{"formula": "monoclinic Cs4AlGa3H8", "sg": "Cm", "xc": "r²SCAN", "unit-cell volume [Å³]": 730.6, "number of formula units Z": 2}
{"formula": "Ti2InC MAX phase", "xc": "PBEsol, at 300 K with vibrations, on the crystal relaxed again in that", "unit-cell volume [Å³]": 118.5, "number of atoms in the cell": 8}
{"formula": "monoclinic ordered Ba0.5Ca0.5Zn2O3", "sg": "C2/m", "xc": "r²SCAN", "unit-cell volume (24 atoms) [Å³]": 301.7}
{"formula": "CeReIn5", "sg": "P4/mmm", "xc": "MACE-MPA-0 (machine-learned potential)", "unit-cell volume (7 atoms) [Å³]": 170.5}
{"formula": "trigonal PbSi3", "sg": "P-3m1", "xc": "PET-OMAD-S (machine-learned potential)", "unit-cell volume [Å³]": 194.1, "number of formula units Z": 2}
{"formula": "rhombohedral Cs2LiTi3F12", "sg": "R-3m", "xc": "r²SCAN+U", "unit-cell volume (hexagonal axes) [Å³]": 862.9, "number of formula units Z": 3}
{"formula": "Mn3Pt5", "sg": "Cmmm", "xc": "r²SCAN", "unit-cell volume [Å³]": 237.6, "number of atoms in the cell": 16}
{"formula": "CdI2-type ZrSe2", "xc": "revPBE", "remark": "it relaxed far from the starting structure", "unit-cell volume (3 atoms) [Å³]": 114.6}
{"formula": "tetragonal LuScS2", "sg": "P4/mmm", "xc": "rev-vdW-DF2", "unit-cell volume [Å³]": 73.16, "number of formula units Z": 1}
{"formula": "monoclinic C14H20CuF12N2O2", "sg": "P2/c", "xc": "SevenNet-l3i5+D3(BJ) (machine-learned potential)", "unit-cell volume [Å³]": 975.7, "number of formula units Z": 2}
{"formula": "rhombohedral LiZrCuAu3", "sg": "R3m", "xc": "MACE-MPA-0 (machine-learned potential)", "unit-cell volume (hexagonal axes) [Å³]": 320.0, "number of atoms in the cell": 18}
{"formula": "monoclinic CrRu2Ir6", "sg": "C2/m", "xc": "r²SCAN", "unit-cell volume [Å³]": 248.2, "number of formula units Z": 2}